First-principles data

formula	space group	functional	result
SnCu2Y2	Immm, no. 71	r2SCAN meta-GGA	n(Y 4d) per atom summed over filled states 2.1; DOS-weighted average of E − EF over occupied Y 4d states -2.06 eV; n(Cu 3d) per atom summed over filled states 9.7; DOS-weighted average of E − EF over occupied Cu 3d states -3.41 eV; n(Sn 5s) per atom summed over filled states 1.4; DOS-weighted average of E − EF over occupied Sn 5s states -7.94 eV
AcAgSe2O8	P-1, no. 2	r2SCAN meta-GGA	n(Se 4p) per atom summed over filled states 1.4; VBM-referenced center of mass of the occupied Se 4p partial DOS -6.31 eV; n(O 2p) per atom summed over filled states 4.8; VBM-referenced center of mass of the occupied O 2p partial DOS -3.22 eV
C15H13Br2MnN3	P-1, no. 2	r2SCAN+rVV10	n(N 2p) per atom summed over filled states 3.7; VBM-referenced center of mass of the occupied N 2p partial DOS -6.03 eV; n(H 1s) per atom summed over filled states 0.6; VBM-referenced center of mass of the occupied H 1s partial DOS -6.83 eV; n(Mn 3d) per atom summed over filled states 5.2; VBM-referenced center of mass of the occupied Mn 3d partial DOS -2.03 eV
Sr5Cr3F19	P1	r2SCAN+U	n(Cr 3d) per atom summed over filled states 3.9; VBM-referenced center of mass of the occupied Cr 3d partial DOS -2.11 eV; n(F 2p) per atom summed over filled states 5.7; VBM-referenced center of mass of the occupied F 2p partial DOS -3.45 eV
bromellite (BeO)	-	r2SCAN meta-GGA	n(O 2p) per atom summed over filled states 5.0; VBM-referenced center of mass of the occupied O 2p partial DOS -2.57 eV
ZrLaGe	I4/mmm, no. 139	r2SCAN meta-GGA	n(La 5d) per atom summed over filled states 2.1; DOS-weighted average of E − EF over occupied La 5d states -1.54 eV; n(La 4f) per atom summed over filled states 0.1; DOS-weighted average of E − EF over occupied La 4f states -1.19 eV; n(Zr 4d) per atom summed over filled states 3.0; DOS-weighted average of E − EF over occupied Zr 4d states -1.56 eV
AgPt5Mg6	P2/m, no. 10	r2SCAN meta-GGA	n(Pt 5d) per atom summed over filled states 9.4; DOS-weighted average of E − EF over occupied Pt 5d states -3.38 eV; n(Ag 4d) per atom summed over filled states 9.9; DOS-weighted average of E − EF over occupied Ag 4d states -5.64 eV
AgCaF5	P-1, no. 2	r2SCAN meta-GGA	n(Ag 4d) per atom summed over filled states 8.9; VBM-referenced center of mass of the occupied Ag 4d partial DOS -3.29 eV; n(F 2p) per atom summed over filled states 5.6; VBM-referenced center of mass of the occupied F 2p partial DOS -2.08 eV